Task: estimate the DFT (r2SCAN) result for KFeS2 (potassium iron sulfide) (I-42d).
Answer: unit cell volume 406.4 Å³, number of formula units Z 4 and volume per atom 25.40 Å³

Q: What does vdW-DF-cx give for ZnSeO3 (Pbca)?
A: The volume of the conventional unit cell is 531.6 Å³ and the number of atoms in the cell is 40.

Task: estimate the DFT (r2SCAN) result for Y3TeSe3 (I4_132).
Answer: cell volume (Z = 8) 1645 Å³

Task: estimate the DFT (r2SCAN) result for Mg2LaCuP3 (P63/mmc).
Answer: volume of the conventional unit cell 311.0 Å³ and number of formula units Z 2

Task: estimate the DFT (r2SCAN) result for the Pt-Zn-Al compound PtZnAl (F-43m).
Answer: cell volume 205.0 Å³ and number of formula units Z 4

Task: estimate the hybrid DFT (HSE06) result for Cu2ZnSiS4 (Fmm2).
Answer: unit cell volume (32 atoms) 584.9 Å³

Task: estimate the PET-OMat-S (machine-learned potential) result for MgVAsO6 (Cm).
Answer: unit-cell volume 237.7 Å³, number of atoms in the cell 18 and volume per atom 13.21 Å³

Task: estimate the PBEsol+U result for CsUF6 (R-3).
Answer: cell volume V (hexagonal axes, Z = 3) 469.2 Å³